Task: estimate the r2SCAN meta-GGA result for ScTiRh intermetallic (P4/nmm).
Answer: permittivity at 633 nm (ε1) -2.8 and permittivity at 633 nm (ε2) 28

Task: estimate the r2SCAN+rVV10 with HSE06 band edges result for Sr(Ag) in silver mercury iodide (Ag2HgI4) (P-42m).
Answer: zero phonon line (hole capture at charge 0) 1.15 eV, relaxation energy (hole capture at charge 0) 0.34 eV, emission peak if radiative (hole capture at charge 0) 0.81 eV and emission width at 300 K (hole capture at charge 0) 0.31 eV

Task: estimate the optB86b-vdW result for Hf4CN2 (I4/mmm).
Answer: density of states within about 0.2 eV of the Fermi level 0.472 states/eV per atom

Q: What does r2SCAN+rVV10 give for the (10-10) face of indium selenide (In2Se3) (P-3m1) (terminated by Se (out of InSe), with In (out of InSe) and Se beneath, from the bulk band edges)?
A: The surface ionization energy is 6.16 eV.

Task: estimate the r2SCAN meta-GGA result for potassium lithium zinc oxide (KLiZn2O3) (P4_2/mnm).
Answer: mean electron mass 0.37 m_e

Task: estimate the r2SCAN meta-GGA result for FeRh4Ga3 intermetallic (P4/mmm).
Answer: elastic constant (C11) 343 GPa, elastic constant (C12) 137 GPa, elastic constant (C13) 167 GPa, elastic constant (C33) 315 GPa, elastic constant (C44) 103 GPa and elastic constant (C66) 72.5 GPa

Q: What does r2SCAN+rVV10 give for CsRbK2OBr2 (I4mm)?
A: The mean Bader charge (Cs) is 0.78 e, the mean Bader charge (Rb) is 0.81 e, the mean Bader charge (K) is 0.80 e, the mean Bader charge (O) is -1.50 e and the mean Bader charge (Br) is -0.84 e.

Task: estimate the r2SCAN meta-GGA result for scandium phosphide (Sc4P3) (I-43d).
Answer: states at the Fermi level per eV per atom of its element (Sc 3d) 1.36 and states at the Fermi level per eV per atom of its element (P 3p) 0.11

Q: What does r2SCAN meta-GGA give for the (10-2) surface of V6SiC3 (P21/m)?
A: The work function is 4.47 eV.

Q: What does r2SCAN meta-GGA give for CdSe(10-10) covered by Ca3Au?
A: The interface energy is -2.61 J/m².

Task: estimate the DFT-LDA result for ordered Na0.8K0.2H (R-3m).
Answer: theoretical smallest direct gap 3.240 eV

Q: What does r2SCAN meta-GGA give for Ba5Ru2O9(O2) (C2/c)?
A: The highest phonon frequency is 872 cm-1, the mean phonon frequency is 280 cm-1, the Debye temperature of the mean phonon frequency is 537 K, the widest phonon gap is 132 cm-1, the zero point energy is 52.1 meV/atom and the isochoric specific heat at 298 K is 0.350 J/(g K).

Task: estimate the r2SCAN meta-GGA result for the (100) face of Fe3Co intermetallic (P4/nmm) (7.0 Å slab).
Answer: theoretical band gap 0.00 eV

Task: estimate the r2SCAN+rVV10 result for C18H16O6 (P-1).
Answer: distance to the next valence band 0.32 eV

Task: estimate the HSE06 hybrid DFT result for rubidium chromium oxide (Rb2Cr2O7) (C2/c).
Answer: theoretical least direct gap 4.32 eV and theoretical band gap with spin-orbit coupling 4.31 eV

Task: estimate the r2SCAN meta-GGA result for Pd3AgGa2 intermetallic (P4/mmm).
Answer: permittivity at 633 nm (ε1) -7.6 and permittivity at 633 nm (ε2) 11

Q: What does r2SCAN+rVV10, against HSE06's band edges give for Cd(i) in strontium bismuth oxide (Sr4Bi2O) (I4mm)?
A: The defect's donor level, below the conduction-band bottom is 0.46 eV and the defect's deepest level, from the nearer band edge is 0.50 eV.

Task: estimate the r2SCAN+rVV10 with HSE06 band edges result for the tetragonal InGaAs2(100) [zincblende (110)]/cubic SrSe(100) interface.
Answer: valence offset (film less substrate) 1.10 eV and conduction offset (film less substrate) -1.28 eV

Task: estimate the r2SCAN+rVV10 result for RbAgPuSeS2 (P2_1/m).
Answer: magnetisation 0.29 T and spin polarisation at Fermi level 63 %

Q: What does r2SCAN+rVV10 give for bismuth fluoride (BiF5) (I4/m)?
A: The highest mode slope is 3.1 cm-1/GPa, the highest mode Gruneisen parameter is 0.11, the least Gruneisen parameter of modes from 50 cm-1 is -0.5 and the bulk modulus is 22 GPa.

Task: estimate the r2SCAN with spin–orbit coupling result for SrInAsO (P6_3mc).
Answer: undoped Seebeck coefficient (a, 900 K) -360 μV/K and undoped Seebeck coefficient (c, 900 K) -743 μV/K

Q: What does r2SCAN meta-GGA give for Ti6TaMo2 intermetallic (C2/m)?
A: The wavelength (dip in reflectance) is 400 nm and the reflectance (dip in reflectance) is 50 %.

Q: What does r2SCAN meta-GGA give for scandium copper gallium germanide (Sc3CuGa3Ge2) (P-62m)?
A: The electrons per atom (filled shells, Sc 3d) is 1.9, the band centre from the Fermi level (filled shells, Sc 3d) is -2.24 eV, the electrons per atom (filled shells, Cu 3d) is 9.7, the band centre from the Fermi level (filled shells, Cu 3d) is -4.01 eV, the electrons per atom (filled shells, Ga 4s) is 1.1 and the band centre from the Fermi level (filled shells, Ga 4s) is -7.04 eV.

Q: What does r2SCAN meta-GGA give for CsB7O10(OH)2 (C2/c)?
A: The field gradient Vzz (Cs) is 4.89 ×10²¹ V/m², the field gradient's asymmetry (Cs) is 0.15, the quadrupole coupling size (Cs) is 0.406 MHz, the highest NQR line (Cs) is 0.087 MHz, the field gradient Vzz (H) is 3.50 ×10²¹ V/m² and the field gradient's asymmetry (H) is 0.06.